Simulation summary

Task: estimate the PBE result for hexagonal BeO (space group P6_3/mmc, No. 194).
Answer: conventional cell volume 38.36 Å³ and number of atoms in the cell 4

Q: What does LDA give for orthorhombic Fe4Pt3Ni (space group Pmmm, No. 47)?
A: The unit cell volume (8 atoms) is 98.98 Å³ and the volume per atom is 12.37 Å³.

Q: What does r2SCAN give for TaNb3Co4Si4 (space group P-43m)?
A: The volume of the conventional unit cell is 175.4 Å³, the number of formula units Z is 1 and the volume per atom is 14.62 Å³.

Task: estimate the r2SCAN result for orthorhombic MgIrO4 (space group Cmmm, No. 65).
Answer: volume of the unit cell (Z = 2) 129.7 Å³

Q: What does PET-OMat-S (machine-learned potential) give for cubic Ti3Mo (space group Fm-3m, No. 225)?
A: The unit cell volume is 262.7 Å³, the number of atoms in the cell is 16 and the volume per atom is 16.42 Å³.

Task: estimate the LDA result for monoclinic Li3Zn2SbO6 (space group C2/m, No. 12).
Answer: unit cell volume 221.8 Å³, number of atoms in the cell 24 and volume per atom 9.243 Å³

Q: What does SevenNet-l3i5 (machine-learned potential) give for orthorhombic ScTaO4 (space group Cmc2_1, No. 36)?
A: The unit-cell volume (Z = 4) is 314.4 Å³.

Q: What does r2SCAN give for tetragonal Mn4PtAu (space group P4/mmm, No. 123)?
A: The unit cell volume (Z = 1) is 91.38 Å³ and the volume per atom is 15.23 Å³.

Q: What does r²SCAN+D3(BJ) give for monoclinic ThS3 (space group P2_1/m, No. 11)?
A: The cell volume V (Z = 2) is 204.7 Å³.

Task: estimate the PET-MAD-S 1.6 (machine-learned potential) result for monoclinic PbGeSn4S4TeSe (space group Cm, No. 8).
Answer: cell volume 1342 Å³, number of atoms in the cell 48 and volume per atom 27.96 Å³

Q: What does r²SCAN+U give for orthorhombic BaFeO4 (space group Pnma, No. 62)?
A: The volume of the conventional unit cell is 364.1 Å³, the number of formula units Z is 4 and the volume per atom is 15.17 Å³.

Q: What does PBE give for NaCl-type SrO?
A: The volume of the unit cell is 141.0 Å³ and the number of atoms in the cell is 8.

Q: What does N12 give for orthorhombic BaSr2S3 (space group Immm, No. 71)?
A: The conventional cell volume is 341.0 Å³ and the number of formula units Z is 2.

Q: What does r2SCAN give for LuSnSbO6 (space group P312)?
A: The conventional cell volume (9 atoms) is 114.4 Å³ and the volume per atom is 12.71 Å³.

Task: estimate the HSE06 result for monoclinic AuBiO2 (space group P2_1/m, No. 11).
Answer: cell volume (8 atoms) 142.8 Å³ and volume per atom 17.85 Å³

Task: estimate the PBE result for hexagonal GeO2 (space group P6_3/mmc, No. 194).
Answer: unit cell volume (Z = 4) 255.6 Å³ and volume per atom 21.30 Å³

Task: estimate the PBEsol result for tetragonal Cu2TlAlS4 (space group I-42m, No. 121).
Answer: volume of the conventional unit cell 316.6 Å³, number of atoms in the cell 16 and volume per atom 19.79 Å³

Q: What does r2SCAN give for orthorhombic CaLa3Ag2 (space group Pmc2_1, No. 26)?
A: The cell volume (Z = 2) is 373.8 Å³.

Task: estimate the vdW-DF2 result for CsRb5C2O6F2 (space group Pm).
Answer: unit cell volume (16 atoms) 322.0 Å³

Task: estimate the r²SCAN+D3(BJ) result for HfZr2Se3Te3 (space group Cm).
Answer: conventional cell volume (Z = 2) 511.5 Å³ and volume per atom 28.42 Å³

Q: What does r²SCAN+U give for rhombohedral Mg3Cr3O8 (space group R-3m, No. 166)?
A: The cell volume (hexagonal axes) is 434.3 Å³ and the number of atoms in the cell is 42.

Q: What does HSE06 give for TlUO3 (space group Pm-3m)?
A: The unit cell volume (Z = 1) is 80.45 Å³.

Task: estimate the r²SCAN+SOC result for SrZn4Pd (space group P-6m2).
Answer: unit cell volume (6 atoms) 109.8 Å³ and volume per atom 18.29 Å³

Q: What does r2SCAN give for rock salt ZrSe?
A: The unit-cell volume is 164.0 Å³ and the number of atoms in the cell is 8.

Q: What does r2SCAN give for trigonal Co2Ge2Si (space group P-3m1, No. 164)?
A: The unit cell volume is 64.20 Å³ and the number of formula units Z is 1.

Task: estimate the r2SCAN result for tetragonal CsIBr (space group I4/mmm, No. 139).
Answer: unit cell volume 600.8 Å³ and number of formula units Z 4

Task: estimate the PET-OMat-S (machine-learned potential) result for monoclinic Ge3SnSi2N8 (space group Pm, No. 6).
Answer: conventional cell volume (14 atoms) 176.9 Å³

Task: estimate the rMS-RPBEl result for KCd2InSe2S2 (space group Fmm2) (remark: doubtful: it relaxed to a cell whose proportions differ from the given one's by over 8%).
Answer: conventional cell volume (Z = 4) 982.1 Å³

Q: What does PBEsol give for tetragonal In2FeF4 (space group I4/mmm, No. 139)?
A: The unit cell volume is 229.0 Å³ and the number of atoms in the cell is 14.

Q: What does r²SCAN+rVV10 give for TlBiSeI2 (space group P21/m)?
A: The unit cell volume (Z = 2) is 375.3 Å³.

Q: What does r²SCANh give for HgSb4S8 (space group C2/c)?
A: The conventional cell volume (Z = 8) is 2690 Å³.

Q: What does r²SCAN+rVV10 give for tetragonal K2HgTe2 (space group I-42d, No. 122)?
A: The conventional cell volume is 725.6 Å³ and the number of atoms in the cell is 20.